Calculated properties

We ran r²SCAN on B-type lutetium oxide and found that its unit-cell volume (30 atoms) is 385.5 Å³. When Bi2 Cd1 O4 (C2/m, No. 12) is calculated with r2SCAN+D4, the cell volume (28 atoms) is 473.2 Å³. We ran r²SCAN on H1 Pd3 Y1 (Pm3̄m, No. 221) and found that its cell volume is 70.90 Å³ and its number of atoms in the cell is 5. We ran PET-OMat-S (machine-learned potential) on Cd1 P2 Sr2 (P3m1, No. 156) and found that its unit cell volume is 145.1 Å³, its number of formula units Z is 1 and its volume per atom is 29.02 Å³.